DFT results

When Ag2CoCr2S6 (space group C2/m) is calculated with r²SCAN, the Bader partial charge averaged over Ag sites is 0.39 e, the Bader partial charge averaged over Co sites is 0.84 e, the Bader partial charge averaged over Cr sites is 1.41 e and the Bader partial charge averaged over S sites is -0.74 e.

When orthorhombic MnAu2Ge (space group Pmma) is calculated with r²SCAN, the Bader partial charge averaged over Au sites is -0.56 e, the Bader partial charge averaged over Mn sites is 0.99 e and the Bader partial charge averaged over Ge sites is 0.14 e.

When orthorhombic Bi5MgLa2 (space group Cmmm) is calculated with r²SCAN+rVV10, the Bader partial charge averaged over La sites is 1.42 e, the Bader partial charge averaged over Mg sites is 1.36 e and the Bader partial charge averaged over Bi sites is -0.84 e.

When orthorhombic Pd2CaSi (space group Pnma) is calculated with r²SCAN, the Bader partial charge averaged over Ca sites is 1.39 e, the Bader partial charge averaged over Pd sites is -0.77 e and the Bader partial charge averaged over Si sites is 0.14 e.

When Y5Pt2In4 (space group Pbam) is calculated with r²SCAN, the Bader partial charge averaged over Y sites is 1.58 e, the Bader partial charge averaged over Pt sites is -1.97 e and the Bader partial charge averaged over In sites is -0.99 e.

When monoclinic Fe2YLaGe4 (space group Pm) is calculated with r²SCAN, the Bader partial charge averaged over La sites is 1.46 e, the Bader partial charge averaged over Y sites is 1.69 e, the Bader partial charge averaged over Fe sites is -0.10 e and the Bader partial charge averaged over Ge sites is -0.74 e.

When monoclinic Ta3Cs2Cl9 (space group C2/m) is calculated with r²SCAN+rVV10, the Bader partial charge averaged over Cs sites is 0.87 e, the Bader partial charge averaged over Ta sites is 1.43 e and the Bader partial charge averaged over Cl sites is -0.67 e.

When tetragonal Sr2Ba2Sb2S (space group I4/mmm) is calculated with r²SCAN+rVV10, the Bader partial charge averaged over Ba sites is 1.36 e, the Bader partial charge averaged over Sr sites is 1.41 e, the Bader partial charge averaged over Sb sites is -2.01 e and the Bader partial charge averaged over S sites is -1.52 e.

When cubic In3Ba8 (space group Pm-3m) is calculated with r²SCAN, the Bader partial charge averaged over Ba sites is 0.85 e and the Bader partial charge averaged over In sites is -2.28 e.

We ran r²SCAN+U on monoclinic Cr2CoCeO8 (space group Cm) and found that its Bader partial charge averaged over Ce sites is 2.26 e, its Bader partial charge averaged over Co sites is 1.51 e, its Bader partial charge averaged over Cr sites is 2.15 e and its Bader partial charge averaged over O sites is -1.01 e.

When rhombohedral AlZn3K2F12 (space group R-3m) is calculated with r²SCAN, the Bader partial charge averaged over K sites is 0.94 e, the Bader partial charge averaged over Zn sites is 1.63 e, the Bader partial charge averaged over Al sites is 2.64 e and the Bader partial charge averaged over F sites is -0.78 e.

When monoclinic Gd3Fe4CmO12 (space group Pm) is calculated with r²SCAN+U, the Bader partial charge averaged over Gd sites is 2.16 e, the Bader partial charge averaged over Fe sites is 1.89 e, the mean net atomic charge of curium from Bader analysis is 2.12 e and the Bader partial charge averaged over O sites is -1.35 e.